DFT results

tetragonal Cs3ZnCl5 (space group I4/mcm) | r2SCAN+rVV10 | conventional cell volume (Z = 4): 1191 Å³
cubic Ni3Ag (space group Pm-3m) | OFR2 | conventional cell volume (4 atoms): 47.77 Å³
monoclinic CsK2Ag3C6 (space group C2/m) | hybrid DFT (HSE06) | conventional cell volume: 651.9 Å³ | number of atoms in the cell: 24
KPN2 (space group Fd-3m) | vdW-DF-cx | conventional cell volume (32 atoms): 424.0 Å³
tetragonal Ba2TiSnO6 (space group P4/mmm) | rigid-ion Morse (force field) | conventional cell volume (10 atoms): 134.2 Å³
Co2AlO4 spinel | PET-OMat-S (machine-learned potential) | conventional cell volume (56 atoms): 562.2 Å³ | volume per atom: 10.04 Å³
Sr2MnWO6 (space group P21/c) | DFT (r2SCAN) | conventional cell volume: 257.0 Å³ | number of formula units Z: 2 | volume per atom: 12.85 Å³
tetragonal CsAuO (space group I4/mmm) | r2SCAN+rVV10 | conventional cell volume: 625.0 Å³ | number of atoms in the cell: 24 | volume per atom: 26.04 Å³
monoclinic MgZnTa2Nb2O12 (space group Cm) | DFT (r2SCAN) | conventional cell volume: 412.6 Å³ | number of atoms in the cell: 36 | volume per atom: 11.46 Å³
hexagonal lanthanum fluoride sulfide (space group P6_3/mmc) | PET-OMat-S (machine-learned potential) | conventional cell volume (6 atoms): 118.6 Å³
hexagonal Fe4GaGe (space group P-62m) | DFT (r2SCAN) | conventional cell volume: 277.2 Å³ | number of formula units Z: 3
tetragonal MgCdPbHgSe4 (space group I-4) | DFT (r2SCAN) | conventional cell volume: 493.5 Å³ | number of atoms in the cell: 16
KCoTaS3 (space group P21/m) | DFT (r2SCAN) | conventional cell volume: 244.8 Å³ | number of formula units Z: 2
CdSiN2 (space group R3m) | MACE-MPA-0+D3(BJ) (machine-learned potential) | conventional cell volume (hexagonal axes): 146.8 Å³ | number of atoms in the cell: 12
orthorhombic Na2PtS2 (space group Immm) | DFT (LDA) | conventional cell volume: 189.7 Å³ | number of formula units Z: 2 | volume per atom: 18.97 Å³
monoclinic PbHgS (space group P2_1/m) | r2SCAN+rVV10 | conventional cell volume: 173.0 Å³ | number of formula units Z: 2